{"formula": "F-43m ZnS(110) on P-4m2 Ga2AsP(100) [zincblende (110)], fit 3", "xc": "r2SCAN+rVV10 with HSE06 band edges", "remark": "this method missed its lab check", "VBO (ZnS − Ga2AsP) [eV]": -1.47, "CBO (ZnS − Ga2AsP) [eV]": 0.17}
{"formula": "monoclinic Pt2SnSe6", "sg": "C2/m, no. 12", "xc": "GW (G0W0@r2SCAN)", "calculated direct gap Eg^dir [eV]": 1.69, "Z_VBM": 0.75, "QP weight at the CBM": 0.76, "calculated band gap including spin-orbit coupling [eV]": 1.11, "calculated minimum direct band gap with spin-orbit coupling [eV]": 1.67}
{"formula": "Rb2AgZnF6", "sg": "I4/mmm", "xc": "r²SCAN", "energy above the convex hull [meV atom⁻¹]": 11, "atomization energy per atom [eV per atom]": 3.54, "ρ_calc [g/cc]": 4.93}
{"formula": "zinc blende GaSb", "sg": "F-43m, no. 216", "case": "complex of a Te-on-Sb substitution and a Te-on-Sb substitution", "xc": "HSE", "remark": "shallow levels aren't counted", "charge state with the lowest formation energy at every EF in the gap [e]": 2}